Computed values

a learned potential, quasi-harmonic to first order, on a structure that the potential relaxed and DFT didn't gives GdCo2B6 in Immm a MLIP-predicted CLTE at room temperature, averaged over the three axes of 6.8 ×10⁻⁶ K⁻¹, an average coefficient of linear thermal expansion between 300 and 1000 K from a machine-learned interatomic potential of 8.8 ×10⁻⁶ K⁻¹, a Grüneisen parameter γ at room temperature (MLIP) of 1.48, a thermal pressure coefficient αK_T at room temperature (MLIP) of 4.56 MPa/K, an αa(300 K) from a machine-learned interatomic potential of 9.4 ×10⁻⁶ K⁻¹ and a linear thermal expansivity parallel to b at room temperature (machine-learned force field) of 4.4 ×10⁻⁶ K⁻¹. DFT-PBEsol predicts that the lutetium indium nitride Lu2InN3 in P-3m1 has a ρ of 10.84 g/cc, a nearest-neighbor distance averaged over all atoms of 2.338 Å, a cell length a of 3.345 Å, a unit-cell parameter c of 8.012 Å and an average distance from the Lu site to its 6 nearest neighbors of 2.347 Å. Experiment gives unstrained BAs (cubic, F-43m) a thermal conductivity of 1300 W/(m K). Experiment gives unstrained BAs (zincblende, F-43m) a thermal conductivity of 1300 W/(m K) (single crystal, 298 K, nearly defect-free) and a thermal conductivity of 1260 W/(m K) (single crystal, 298 K, isotopically pure 10B, highest of many spots, time-domain thermoreflectance). PET-OMat-S (machine-learned potential) gives cubic BAs in F-43m (-1.5% (001) biaxial strain) a lattice thermal conductivity at room temperature, averaged over x, y and z of 1058 W/m·K, a phonon thermal conductivity perpendicular to the c-axis at room temperature of 1052 W/m·K, a lattice thermal conductivity κL along c at room temperature of 1071 W/m·K and a mean phonon thermal conductivity κph at room temperature, excluding phonon-isotope scattering of 1192 W/m·K. DFT-r2SCAN gives OsAsTe in P21/c a calculated Eg of 1.43 eV. PET-OMAD-S (machine-learned potential) predicts that Ta2CuAl5 in P4/mmm has an elastic stiffness c44 of 88.11 GPa, a Poisson's ratio (Hill) of 0.240, a longitudinal wave velocity of the polycrystalline aggregate of 5.522 km s⁻¹, a S-wave velocity of the polycrystalline material of 3.228 km s⁻¹ and a θD from elastic constants of 428.9 K. DFT-PBE predicts that cubic WC has a net magnetic moment μ of 0.00 Bohr magnetons per atom. DFT-r2SCAN predicts that BiZn2O2(PO4) in Pnma has a net magnetic moment μ of 0.00 Bohr magnetons per atom. DFT-PBEsol gives a 2D sheet of GeBiSbTe4 a calculated minimum direct band gap of 0.604 eV.